LiI (space group P63mc) by PET-MAD-S 1.6 (machine-learned potential) → unit-cell volume 130.5 Å³, number of formula units Z 2
AgLaO2 (space group R-3m) by DFT (PBEsol) → cell volume V (hexagonal axes, 12 atoms) 181.4 Å³, volume per atom 15.12 Å³
V6Mo5Ir (space group Immm) by DFT (r2SCAN) → unit-cell volume 339.6 Å³, number of formula units Z 2
Zr6IrCo (space group I4/mmm, No. 139) by DFT (PBEsol) → volume of the conventional unit cell 308.3 Å³, number of formula units Z 2, volume per atom 19.27 Å³
AlInP2 (space group Cm, No. 8) by DFT (PBE) → volume of the conventional unit cell 561.6 Å³, number of formula units Z 6
HfGe3O8 (space group Pm, No. 6) by MACE-MPA-0 (machine-learned potential) → volume of the conventional unit cell (Z = 1) 180.8 Å³, volume per atom 15.07 Å³
BiP (space group P63mc) by PBE+D3(BJ) → cell volume 122.4 Å³, number of atoms in the cell 4
Mn8FeCoGa2 (space group P-1, No. 2) by DFT (PBEsol) (remark: doubtful) → cell volume V 133.9 Å³, number of formula units Z 1
La2Cu2Al3 (space group C2/m, No. 12) by DFT (r2SCAN) → volume of the conventional unit cell (Z = 2) 289.9 Å³
CrGe2 (space group I4/mmm, No. 139) by LAK → unit cell volume 83.39 Å³, number of atoms in the cell 6
Zn8CrTi7N16 (space group P1, No. 1) by DFT (r2SCAN) → cell volume (Z = 1) 380.2 Å³
VWSe2Te2 (space group P3m1) by rVV10 → unit-cell volume 143.0 Å³, number of formula units Z 1
Sn2SbAs3 (space group P-3m1, No. 164) by r2SCAN+rVV10 → unit cell volume 142.0 Å³, number of formula units Z 1
Sr3InRuO6 (space group R-3c, No. 167) by DFT (r2SCAN) → cell volume V (hexagonal axes, 66 atoms) 927.3 Å³, volume per atom 14.05 Å³
σ-Ni2P2O7 by PET-OMat-S (machine-learned potential) (remark: not the ground state) → unit cell volume 235.6 Å³, number of formula units Z 2
SrTiF6 (space group R-3m, No. 166) by DFT (PBEsol) → volume of the unit cell (hexagonal axes) 308.4 Å³, number of formula units Z 3